Computed values

Q: What does GGA-PBEsol give for bcc antimony?
A: The cell volume V (2 atoms) is 51.50 Å³ and the volume per atom is 25.75 Å³.

Task: estimate the r2SCAN meta-GGA result for NiSiP4 (P2/m).
Answer: cell volume V 90.06 Å³, number of atoms in the cell 6 and volume per atom 15.01 Å³